{"formula": "KLiSi2O5", "sg": "P21, no. 4", "xc": "r²SCAN", "remark": "signs depend on the cell's orientation", "SHG coefficient d22 [pm/V]": -0.22, "SHG coefficient d16 [pm/V]": 0.18, "SHG coefficient d23 [pm/V]": 0.10, "SHG coefficient d14 [pm/V]": -0.08}
{"formula": "Bi12TiO20", "sg": "I23, no. 197", "xc": "r²SCAN", "remark": "signs depend on the cell's orientation", "SHG coefficient d14 [pm/V]": -5.30}
{"formula": "Zn4SeS3", "sg": "P-43m, no. 215", "xc": "r²SCAN", "remark": "signs depend on the cell's orientation", "SHG coefficient d14 [pm/V]": -12.2}